Computed values

NaBaScF6 [P-31c] by r2SCAN -> electric field gradient V<sub>zz</sub> at F 2.30 ×10²¹ V/m², F quadrupolar asymmetry parameter η<sub>Q</sub> 0.33
EuMn2As2 [P-3m1] by r2SCAN -> volume-normalized absorption cross section of a small nanosphere in water (400–700 nm) 9.2 μm²/μm³, volume-normalized absorption cross section of a small nanosphere in water (700–1350 nm) 2.6 μm²/μm³
Sc6C2SeS3 [C2/m] by r2SCAN -> bulk elastic modulus 112 GPa
tetragonal In<sub>5</sub>AsSb<sub>4</sub> [I-4] by MACE-MPA-0+D3(BJ) (machine-learned potential) -> bulk elastic modulus 46 GPa
monoclinic Mn<sub>2</sub>FeSe<sub>4</sub> [C2/m] by HSE06 -> calculated bandgap E<sub>g</sub> for a single spin orientation 2.43 eV
tetragonal CuCr<sub>2</sub>O<sub>4</sub> [I4<sub>1</sub>/amd] by r²SCAN+U (remark: without scattering by spins) -> r2SCAN+U phonon thermal conductivity in the a direction at room temperature from Boltzmann transport theory 6.66 W m-1 K-1, lattice contribution to the thermal conductivity along b at room temperature (Peierls–Boltzmann equation, r2SCAN with a Hubbard U correction) 6.66 W m-1 K-1, phonon thermal conductivity in the c direction at room temperature from the BTE with r2SCAN+U force constants 6.14 W m-1 K-1, largest principal value of the r2SCAN+U BTE lattice thermal conductivity tensor at room temperature 6.66 W m-1 K-1, directionally averaged isotopically pure lattice thermal conductivity κ<sub>lat</sub> at room temperature from the Boltzmann transport equation with r²SCAN+U 6.52 W m-1 K-1
tetragonal Hf<sub>4</sub>RhAl [I422] by r2SCAN -> Drude plasma frequency 2.95 eV, √⟨v_F²⟩ 3.24 ×10⁵ m/s, ρ<sub>0λ</sub> product 19.4 ×10⁻¹⁶ Ω m², ħω_p,min 1.65 eV, maximum plasma frequency 4.55 eV, product of bulk resistivity and mean free path (ρ<sub>0λ</sub>) along the optimal axis 8.49 ×10⁻¹⁶ Ω m²
tetragonal MnFeAl<sub>2</sub> [I-4m2] by r2SCAN -> bulk elastic modulus 126 GPa
Fm-3m BaO(100) on P3121 Te(10-10) by r²SCAN+rVV10 -> work of separation per unit area 0.472 J/m2, minimum interfacial distance 2.00 Å, interface dipole potential step ΔV -1.74 eV
high-temperature GeSe<sub>2</sub> by r²SCAN+rVV10 -> vib. free energy (50 K) 28 meV atom⁻¹, vib. free energy (100 K) 22 meV atom⁻¹, vib. free energy (200 K) -2 meV atom⁻¹, vib. free energy (298 K) -37 meV atom⁻¹, vib. free energy (600 K) -187 meV atom⁻¹, vib. free energy (1000 K) -444 meV atom⁻¹
orthorhombic FeB<sub>4</sub> by r2SCAN -> average linear thermal expansivity at room temperature 6.1 10⁻⁶/K, average linear thermal expansion coefficient between 300 and 1000 K 8.7 10⁻⁶/K, mean linear CTE at room temperature (full QHA) 6.3 10⁻⁶/K, thermodynamic Gruneisen parameter (300 K) 1.41, (∂P/∂T)_V at room temperature 4.9 MPa/K, volumetric expansion from zero-point vibrations relative to the static lattice 1.14 % of volume
Fe10O11 [P-1], (101) surface, ending in O over Fe by r²SCAN+U -> outward relaxation of surface O atoms relative to the slab center 0.03 Å